First-principles data

YAl$_2$Ge (yttrium aluminum germanide) [P4/mmm] by r2SCAN → ΔE$_{hull}$ 133 meV atom⁻¹, cohesive energy per atom 4.21 eV per atom, DOS(E$_F$) 0.33 per eV per atom, γ$_{band}$ 3.16 mJ/(mol K²), D$_{calc}$ 4.61 g/cm³
RhTe6I3 [R-3c] by r²SCAN+rVV10 → Cv (T = 50 K) 129 J/(mol K), Cv (T = 100 K) 202 J/(mol K), Cv (T = 200 K) 235 J/(mol K), Cv (T = 298 K) 243 J/(mol K), Cv (T = 600 K) 248 J/(mol K), Cv (T = 1000 K) 249 J/(mol K)
Ag$_2$NiRhF$_8$ (silver nickel rhodium fluoride) [P2/m] by r2SCAN → ΔE$_{hull}$ 34 meV atom⁻¹, cohesive energy per atom 3.59 eV per atom, DOS(E$_F$) 0.19 per eV per atom, γ$_{band}$ 5.3 mJ/(mol K²), D$_{calc}$ 5.31 g/cm³
Sc-Pd-Au compound Sc$_4$Pd$_3$Au$_2$ [C2/m] by r2SCAN → ΔE$_{hull}$ 80 meV atom⁻¹, cohesive energy per atom 4.73 eV per atom, DOS(E$_F$) 0.54 per eV per atom, γ$_{band}$ 11.52 mJ/(mol K²), D$_{calc}$ 9.12 g/cm³, formation energy per atom including spin-orbit coupling -0.831 eV per atom
CaSn$_3$Se$_4$ (calcium tin selenide) [Cmmm] by r²SCAN+rVV10 → ΔE$_{hull}$ 58 meV atom⁻¹, cohesive energy per atom 3.81 eV per atom, DOS(E$_F$) 0.003 per eV per atom, γ$_{band}$ 0.064 mJ/(mol K²), D$_{calc}$ 5.51 g/cm³, formation energy per atom including spin-orbit coupling -0.876 eV per atom
La-Rh-Pd-Ga compound La$_2$RhPd$_3$Ga$_4$ [P-4m2] by r2SCAN → ΔE$_{hull}$ 9 meV atom⁻¹, cohesive energy per atom 4.57 eV per atom, DOS(E$_F$) 0.65 per eV per atom, γ$_{band}$ 15.4 mJ/(mol K²), D$_{calc}$ 8.42 g/cm³
BaCdSb2 [I4/mmm] by r²SCAN+rVV10 → ΔE$_{hull}$ 16 meV atom⁻¹, cohesive energy per atom 3.05 eV per atom, DOS(E$_F$) 0.15 per eV per atom, γ$_{band}$ 1.40 mJ/(mol K²), D$_{calc}$ 6.45 g/cm³, formation energy per atom including spin-orbit coupling -0.767 eV per atom [experimental value: density = 6.56 g/cm³ (SrZnBi2 type, single crystal, X-ray density, X-ray diffraction)]
Cu-Au compound Cu$_3$Au$_2$ [Immm] by r2SCAN → ΔE$_{hull}$ 39 meV atom⁻¹, cohesive energy per atom 3.72 eV per atom, DOS(E$_F$) 0.27 per eV per atom, γ$_{band}$ 3.20 mJ/(mol K²), D$_{calc}$ 13.81 g/cm³, formation energy per atom including spin-orbit coupling -0.017 eV per atom
Sn3As4 [P-43m] by r²SCAN+rVV10 → Cv (T = 50 K) 65.8 J/(mol K), Cv (T = 100 K) 121.1 J/(mol K), Cv (T = 200 K) 157.5 J/(mol K), Cv (T = 298 K) 166.6 J/(mol K), Cv (T = 600 K) 172.2 J/(mol K), Cv (T = 1000 K) 173.6 J/(mol K)
Cu3Si [C2/m] by r2SCAN → ΔE$_{hull}$ 75 meV atom⁻¹, cohesive energy per atom 4.09 eV per atom, DOS(E$_F$) 0.24 per eV per atom, γ$_{band}$ 2.28 mJ/(mol K²), D$_{calc}$ 7.79 g/cm³
Hf2O [P-3m1] by r2SCAN → softest optical mode frequency at q = 0 (negative if unstable) 98.00 cm^-1, direction-averaged CLTE at 300 K 8.060 ppm/K, linear thermal expansion coefficient perpendicular to the c axis at 300 K 7.494 ppm/K, linear thermal expansivity along c at 300 K 9.193 ppm/K, mode-averaged Grüneisen parameter at T = 300 K 1.866, isobaric heat capacity C$_p$ at T = 300 K 69.33 J/(mol K)
YMn4Se8 [R-3m] by r2SCAN → ΔE$_{hull}$ 62 meV atom⁻¹, cohesive energy per atom 3.83 eV per atom, DOS(E$_F$) 0.36 per eV per atom, γ$_{band}$ 10.9 mJ/(mol K²), D$_{calc}$ 4.93 g/cm³
Ca$_6$HfO$_8$ (calcium hafnium oxide) [Fm-3m] by r²SCAN, quasi-harmonic to first order, at constant pressure, with the electrons' part, if any → heat capacity at constant pressure at 300 K (r2SCAN) 314 J/(mol K)
columbium (Nb), (001) plane strained biaxially by -1% by PBEsol+DMFT → electronic specific-heat coefficient γ 3.836 mJ/(mol K²) [experimental value: unstrained Nb (bcc, Im-3m): Sommerfeld coefficient = 7.79 mJ/(mol K²)]
Hf-Fe-Zn compound Hf$_4$FeZn [P4/mmm] by PBEsol+DMFT → electronic specific-heat coefficient γ 9.588 mJ/(mol K²)
CaCd$_2$As$_2$ (calcium cadmium arsenide) [P-3m1] by r2SCAN → Cv (T = 50 K) 52.0 J/(mol K), Cv (T = 100 K) 94.0 J/(mol K), Cv (T = 200 K) 115.5 J/(mol K), Cv (T = 298 K) 120.5 J/(mol K), Cv (T = 600 K) 123.5 J/(mol K), Cv (T = 1000 K) 124.5 J/(mol K)